Simulation summary

[DFT-r2SCAN] LiGaSn (space group P63mc, no. 186): volume of the conventional unit cell = 382.0 Å³, number of formula units Z = 6, volume per atom = 21.22 Å³
[DFT-r2SCAN] FeCoPt2 (space group P4/mmm): volume of the conventional unit cell = 54.60 Å³, number of formula units Z = 1
[HISS+SOC] Sr2CuInO3Se (space group P4/nmm, no. 129): volume of the conventional unit cell = 267.1 Å³, number of atoms in the cell = 16, volume per atom = 16.70 Å³
[SevenNet-0 (machine-learned potential)] BaCuMnSe3 (space group P21/m, no. 11): volume of the conventional unit cell = 292.0 Å³, number of formula units Z = 2
[PET-OMat-S (machine-learned potential)] Hf2MoWFe8 (space group P3m1, no. 156): volume of the conventional unit cell = 155.8 Å³, number of formula units Z = 1
[DFT (LDA)] Ti3InN (space group Pm-3m, no. 221): volume of the conventional unit cell = 69.62 Å³, number of atoms in the cell = 5, volume per atom = 13.92 Å³
[DFT-PBEsol] PbHfO2S (space group P4/mmm): volume of the conventional unit cell = 86.05 Å³, number of atoms in the cell = 5
[r2SCAN+rVV10] LiAuIn2Se4 (space group I-42m, no. 121): volume of the conventional unit cell (Z = 2) = 420.8 Å³, volume per atom = 26.30 Å³
[r2SCAN+SOC] Sc2In3N5 (space group Imm2, no. 44): volume of the conventional unit cell = 302.0 Å³, number of formula units Z = 2
[DFT-r2SCAN] In2O (space group Pn-3m, no. 224): volume of the conventional unit cell = 127.5 Å³, number of atoms in the cell = 6, volume per atom = 21.25 Å³
[r2SCAN+U] Li2CuP4O12 (space group P-1, no. 2): volume of the conventional unit cell (Z = 1) = 225.2 Å³
[revTPSS] SrAl2ZrO6 (space group P4/mmm, no. 123): volume of the conventional unit cell (10 atoms) = 101.0 Å³, volume per atom = 10.10 Å³
[r2SCAN+U] AuHfTiO5 (space group P21/c): volume of the conventional unit cell = 401.0 Å³, number of atoms in the cell = 32, volume per atom = 12.53 Å³
[GFN1-xTB (tight binding)] GeSi7 (space group P-4m2, no. 115): volume of the conventional unit cell = 177.9 Å³, number of atoms in the cell = 8
[DFT-r2SCAN] rock-salt LaP: volume of the conventional unit cell (Z = 4) = 224.2 Å³, volume per atom = 28.03 Å³
[HSE06+D3(BJ)] InNH2 (space group R3m, no. 160): volume of the conventional unit cell (hexagonal axes) = 151.1 Å³, number of formula units Z = 3
[MEAM (force field)] L12 VPt3: volume of the conventional unit cell (4 atoms) = 57.72 Å³
[SevenNet-0 (machine-learned potential)] MgLu2SnO6 (space group R-3, no. 148): volume of the conventional unit cell (hexagonal axes, Z = 3) = 384.6 Å³
[DFT (LDA)] Bi2InSbTe6 (space group Pm, no. 6): volume of the conventional unit cell (Z = 1) = 317.7 Å³
[DFT-r2SCAN] SrCuCo2F8 (space group Cmmm): volume of the conventional unit cell (Z = 2) = 321.0 Å³, volume per atom = 13.37 Å³
[rVV10] CSe2 (space group Cmce, no. 64): volume of the conventional unit cell (Z = 4) = 329.8 Å³
[r2SCAN+rVV10] YTa2Ni2 (space group I4/mmm, no. 139): volume of the conventional unit cell (10 atoms) = 177.5 Å³
[OFR2] Sb2B2P3As (space group P3m1, no. 156): volume of the conventional unit cell = 144.6 Å³, number of atoms in the cell = 8
[DFT (LDA)] SnSiGe2 (space group R3m, no. 160): volume of the conventional unit cell (hexagonal axes) = 581.2 Å³, number of formula units Z = 6, volume per atom = 24.22 Å³